First-principles data

Ni4Pt3 [I4/mmm, #139] by r2SCAN → conventional cell volume (14 atoms) 178.4 Å³
LuAuSi [P63mc] by rSCAN → unit cell volume 115.4 Å³, number of formula units Z 2, volume per atom 19.23 Å³
Mg2ScTi3C2Sn2 [Fmmm, #69] by PBEsol → unit cell volume (Z = 4) 635.4 Å³, volume per atom 15.89 Å³
InAl5P6 [R3, #146] by SCAN → volume of the unit cell (hexagonal axes) 763.3 Å³, number of formula units Z 3
Li4NiF7 [F-43m, #216] by PBEsol → cell volume V (48 atoms) 568.7 Å³, volume per atom 11.85 Å³
Pd by PBE → unit cell volume (4 atoms) 61.34 Å³, volume per atom 15.34 Å³
SnPb3C2Ge2 [Pmm2, #25] by HSE06 → conventional cell volume 191.4 Å³, number of atoms in the cell 8, volume per atom 23.93 Å³
monoclinic NaSbS2 [C2/c] by optB86b-vdW → unit cell volume 378.4 Å³, number of atoms in the cell 16
Ba4TiIrO8 [Cmmm] by r2SCAN → unit cell volume 430.1 Å³, number of atoms in the cell 28
ScFe2Si2 [Pbcm, #57] by r2SCAN → unit cell volume (20 atoms) 263.2 Å³
Sn2GeSi [P-4m2, #115] by vdW-DF2 → volume of the unit cell (4 atoms) 129.1 Å³, volume per atom 32.27 Å³
B20 PtAl [P213] by SevenNet-0 (machine-learned potential) → unit cell volume 118.9 Å³, number of atoms in the cell 8
IrNi7 [Fm-3m, #225] by AM05 → volume of the conventional unit cell (32 atoms) 348.3 Å³, volume per atom 10.88 Å³
Cd2Hg2Mg3Zn3Se10 [Pm, #6] by PBEsol → volume of the unit cell 519.2 Å³, number of formula units Z 1
SnSi2CGe2 [Imm2] by SevenNet-l3i5 (machine-learned potential) → volume of the conventional unit cell 234.6 Å³, number of atoms in the cell 12, volume per atom 19.55 Å³
Th4Rh4PbSn [Pmmm] by r2SCAN → unit cell volume (Z = 1) 228.6 Å³